We ran r2SCAN on VMnNaSe<sub>3</sub> in #11 and found that its electron effective mass along a direction 5° from [001] is 2.4 m_e, its electron effective mass along [010] is 3.1 m_e and its CB effective mass m<sub>e</sub>* at 5° from the a* direction is 6.4 m_e.
We ran r2SCAN on Dy<sub>4</sub>B<sub>6</sub>O<sub>15</sub> in #15 and found that its effective electron mass in the a direction is 0.82 m_e and its electron effective mass along [010] is 1.9 m_e.
We ran r2SCAN+rVV10 on K3Sm2HoTe6 in C2/m and found that its electron effective mass along [010] is 0.41 m_e, its effective electron mass in the a direction is 0.41 m_e and its m<sub>e</sub>* (⊥ ab) is 0.73 m_e.
We ran r2SCAN+rVV10 on C<sub>16</sub>H<sub>32</sub>Cl<sub>2</sub>Ga<sub>2</sub>N<sub>2</sub>O<sub>2</sub> in #2 and found that its m<sub>e</sub>* at 2° from b is 3.1 m_e.
When Mo<sub>2</sub>V<sub>2</sub>O<sub>11</sub> in #166 is calculated with r2SCAN+rVV10, the ab-plane effective electron mass is 0.83 m_e and the electron effective mass along c is 1.3 m_e.
When NH4(HCl)4Cl in I41/a is calculated with r2SCAN+rVV10, the ab-plane effective electron mass is 0.50 m_e and the electron effective mass along c is 0.49 m_e.
When BaPdO3 in P63mc is calculated with r2SCAN, the ab-plane effective electron mass is 3.7 m_e and the electron effective mass along c is 1.0 m_e.
We ran r2SCAN+U+rVV10 on CrCsGe<sub>2</sub>Br<sub>8</sub> in #147 and found that its ab-plane effective electron mass is 1.5 m_e and its electron effective mass along c is 16 m_e.
We ran r2SCAN+U on Sr<sub>3</sub>VB<sub>3</sub>O<sub>9</sub> in #148 and found that its electron effective mass along c is 3.7 m_e.
We ran r2SCAN on Ba5Re3O15F in P63cm and found that its ab-plane effective electron mass is 16 m_e and its electron effective mass along c is 42 m_e.
We ran r2SCAN on Sr3Ir2O9 in R-3c and found that its ab-plane effective electron mass is 6.9 m_e and its electron effective mass along c is 13 m_e.
We ran r2SCAN+rVV10 on SnTl<sub>2</sub>GeCl<sub>6</sub> in #8 and found that its electron effective mass at 20° from the a axis is 0.66 m_e, its m<sub>e</sub>* at 20° from the ab-plane normal is 1.7 m_e and its electron effective mass along [010] is 2.4 m_e.
We ran r2SCAN on PtCaBaO<sub>3</sub> in #12 and found that its electron effective mass along [010] is 0.15 m_e, its conduction-band effective mass at 20° from [101] is 22 m_e and its conduction-band effective mass at 13° from [10−1] is 40 m_e.
We ran r2SCAN+U+rVV10 on MnRb<sub>2</sub>Cl<sub>4</sub>F<sub>2</sub> in #139 and found that its ab-plane effective electron mass is 3.2 m_e.
We ran r2SCAN+rVV10 on Ag<sub>2</sub>SiSe<sub>3</sub> in #36 and found that its electron effective mass along c is 0.11 m_e, its electron effective mass along [010] is 0.20 m_e and its effective electron mass in the a direction is 0.23 m_e.
We ran r2SCAN on La<sub>3</sub>SbO<sub>4</sub>Cl<sub>4</sub> in #25 and found that its effective electron mass in the a direction is 0.97 m_e, its electron effective mass along [010] is 1.2 m_e and its electron effective mass along c is 4.0 m_e.
When Ga2Si2O7 in P21/c is calculated with r2SCAN, the m<sub>e</sub>* at 9° from the ab-plane normal is 0.39 m_e, the electron effective mass along [010] is 0.40 m_e and the electron effective mass at 9° from the a axis is 0.45 m_e.
We ran r2SCAN+rVV10 on GaBa<sub>3</sub>As<sub>3</sub> in #62 and found that its electron effective mass along [010] is 0.17 m_e, its electron effective mass along c is 1.4 m_e and its effective electron mass in the a direction is 2.0 m_e.
We ran r2SCAN on Na4GaIr3S8 in R-3m and found that its ab-plane effective electron mass is 0.38 m_e and its electron effective mass along c is 0.93 m_e.
We ran r2SCAN+rVV10 on C<sub>4</sub>H<sub>14</sub>Cl<sub>4</sub>CuN<sub>2</sub> in #14 and found that its electron effective mass along a direction 4° from [001] is 5.1 m_e, its electron effective mass along [010] is 5.1 m_e and its CB effective mass m<sub>e</sub>* at 4° from the a* direction is 24 m_e.
When LiTlO2 in I41/amd is calculated with r2SCAN, the ab-plane effective electron mass is 0.36 m_e and the electron effective mass along c is 0.30 m_e.
When NaVP₂Se₆ in C2, no. 5 is calculated with r2SCAN+rVV10, the CB effective mass m<sub>e</sub>* at 5° from the a* direction is 1.5 m_e, the electron effective mass along a direction 5° from [001] is 3.3 m_e and the electron effective mass along [010] is 10 m_e.
When Mg(ClO<sub>3</sub>)<sub>2</sub>·6H<sub>2</sub>O in #14 is calculated with r2SCAN+rVV10, the electron effective mass along a direction 6° from [001] is 2.9 m_e, the electron effective mass along [010] is 3.7 m_e and the CB effective mass m<sub>e</sub>* at 6° from the a* direction is 12 m_e.
We ran r2SCAN+rVV10 on indium(II) sulfide (InS) in #12 and found that its CB effective mass m<sub>e</sub>* at 2° from the a* direction is 0.20 m_e, its electron effective mass along [010] is 0.45 m_e and its electron effective mass along a direction 2° from [001] is 0.49 m_e. Experiment gives InS (orthorhombic, Pnnm) an electron mass of 0.4 m_e.
When Gd<sub>5</sub>La<sub>3</sub>O<sub>12</sub> in #24 is calculated with r2SCAN, the effective electron mass in the a direction is 0.70 m_e, the electron effective mass along c is 0.70 m_e and the electron effective mass along [010] is 0.72 m_e.
When ScCd<sub>2</sub>SbO<sub>6</sub> in #146 is calculated with r2SCAN, the ab-plane effective electron mass is 0.31 m_e and the electron effective mass along c is 0.34 m_e.
When LuSI in #59 is calculated with r2SCAN+rVV10, the effective electron mass in the a direction is 0.35 m_e, the electron effective mass along [010] is 1.2 m_e and the electron effective mass along c is 2.0 m_e.
When GaAl(BO3)2 in R-3 is calculated with r2SCAN, the ab-plane effective electron mass is 0.59 m_e and the electron effective mass along c is 6.4 m_e.
We ran r2SCAN+rVV10 on PSe<sub>2</sub> in #12 and found that its electron effective mass along [010] is 0.20 m_e, its electron effective mass at 11° from the a axis is 0.33 m_e and its m<sub>e</sub>* at 11° from the ab-plane normal is 1.2 m_e.
When WHoO<sub>4</sub>Br in #2 is calculated with r2SCAN, the m<sub>e</sub>* at 24° from b is 1.4 m_e, the CB effective mass m<sub>e</sub>* at 20° from the a* direction is 1.8 m_e and the conduction-band effective mass at 13° from [011] is 2.2 m_e.
When DyCeK<sub>2</sub>Se<sub>4</sub> in #10 is calculated with r2SCAN+rVV10, the electron effective mass along a direction 17° from [001] is 1.9 m_e and the m<sub>e</sub>* perpendicular to that axis is 1.6 m_e.
We ran r2SCAN+U on MoFeLiO<sub>4</sub>Cl in #11 and found that its electron effective mass along [010] is 2.4 m_e and its electron effective mass along c is 2.5 m_e.